Within PET-OMAD-S (machine-learned potential), Re [Fm-3m] is found to have a K$_{0}$ of 368 GPa. Measurements on Re (P63/mmc) find a bulk modulus of 363.5 GPa (single crystal, 298 K, Reuss value from single-crystal elastic constants).